K$_{2}$MnTe$_{4}$Zn$_{2}$ [C2/m, #12]; r2SCAN+rVV10; size of the spin moment per manganese atom with spin-orbit interaction included: 4.51 μB
LaZn–β-Ga$_{2}$O$_{3}$(001) interface; r2SCAN with HSE06 band edges (remark: this method failed its lab check); Schottky barrier to the valence band: 4.21 eV
CaTiVIr2 [I-4m2]; r2SCAN meta-GGA; real dielectric function ε$_{1}$(633 nm): 5.3; imaginary dielectric function ε$_{2}$(633 nm): 16
GePt$_{2}$Y [Cmcm, #63]; r2SCAN meta-GGA; elastic constant C$_{11}$: 203 GPa; elastic constant C$_{12}$: 137 GPa; elastic constant C$_{13}$: 130 GPa; elastic constant C$_{22}$: 208 GPa; elastic constant C$_{23}$: 82.5 GPa; elastic constant C$_{33}$: 315 GPa
CuNbNiZn [P4mm, #99]; r2SCAN meta-GGA; reflectance at a wavelength of 450 nm: 43 %; reflectance at a wavelength of 550 nm: 50 %; reflectance at a wavelength of 633 nm: 61 %; reflectance at a wavelength of 650 nm: 62 %
NaSnN [P63mc]; r2SCAN+rVV10; E$_{hull}$: 0.0 meV atom⁻¹; E$_{coh}$ per atom: 3.36 eV per atom; mass per unit volume: 5.01 g/cm^3; formation energy per atom including spin-orbit coupling: -0.224 eV per atom
GeMgO$_{6}$Te [P$\bar{3}$1c, #163], Te vacancy; r2SCAN with HSE06 band edges (remark: further charges may be stable); acceptor level (0/-1) above E$_{v}$: 2.73 eV; acceptor level (0/-1) below E$_{c}$: 2.00 eV; double acceptor level (-1/-2) above E$_{v}$: 3.35 eV; double acceptor level (-1/-2) below E$_{c}$: 1.37 eV; triple acceptor level (-2/-3) above E$_{v}$: 4.08 eV; triple acceptor level (-2/-3) below E$_{c}$: 0.65 eV
BiO$_{19}$Ta$_{7}$ [P$\bar{6}$c2, #188], Cl substituting for O, 12l Wyckoff site, x = 0.1, y = 0.38, z = 0.06; r2SCAN with HSE06 band edges (remark: further charges may be stable); unpaired electron number in the q = +1 state: 0.00; unpaired electron number in the q = 0 state: 1
TiNb3 [Fm-3m]; r2SCAN meta-GGA; mass per unit volume: 7.60 g/cm^3
C20H14N4O4 [P-1]; r2SCAN+rVV10; m$_{e}$* at 13° from [1$\bar{1}$$\bar{1}$]: 1.3 m_e; m$_{e}$* at 9° from [11$\bar{1}$]: 4.7 m_e; m$_{e}$* at 19° from [101]: 24 m_e
Ba$_{2}$OSc$_{2}$Sn$_{2}$ [I4/mmm, #139]; HSE06 hybrid DFT; computed band gap in the presence of spin-orbit coupling: 0.00 eV
CoCrSe2 [Pmm2]; r2SCAN+rVV10; highest spin moment in any atom-centred sphere: 2.93 μB
Li4NCl [R-3m], holes; HSE06 + SOC; thermopower at room temperature for a doping level of 1e+18 cm⁻³: 656 μV K⁻¹; thermopower at room temperature for a doping level of 1e+19 cm⁻³: 458 μV K⁻¹; thermopower at room temperature for a doping level of 1e+20 cm⁻³: 261 μV K⁻¹; thermopower at room temperature for a doping level of 1e+21 cm⁻³: 78 μV K⁻¹
In$_{8}$S$_{3}$Se$_{3}$Te$_{2}$, neutral In-on-Se antisite (site 2 of 3) in a sheet, 32-atom supercell, referenced to the pure elements; PET-OMat-S (machine-learned potential); ΔE$_{f}$: 2.15 eV
Mn$_{6}$MoTi$_{5}$ [Immm, #71]; r2SCAN meta-GGA; avg. Bader charge (Ti): 1.17 e; avg. Bader charge (Mo): -0.20 e; avg. Bader charge (Mn): -0.94 e
Ag$_{8}$As$_{3}$S$_{16}$Sb$_{5}$ [P1, #1]; r2SCAN meta-GGA; m$_{e}$*[100]: 0.31 m_e; electron effective mass at 17° from the normal to the ac plane: 1.4 m_e; electron effective mass in a direction tilted 17 degrees from the c axis: 4.1 m_e